Calculated properties

NbCoCuAl (space group F-43m) was studied in r2SCAN, where its energy above the ground-state hull equals 110 meV/atom, its energy of cohesion equals 4.92 eV per atom, its Fermi-level density of states equals 0.11 per eV per atom, its Sommerfeld constant without mass enhancement equals 1.00 mJ/(mol K²) and its density equals 7.49 g cm⁻³. GaRhSc2 (space group Fm-3m) was studied in r2SCAN, where its energy above the ground-state hull equals 61 meV/atom, its energy of cohesion equals 4.90 eV per atom, its Fermi-level density of states equals 0.50 per eV per atom, its Sommerfeld constant without mass enhancement equals 4.68 mJ/(mol K²) and its density equals 6.17 g cm⁻³.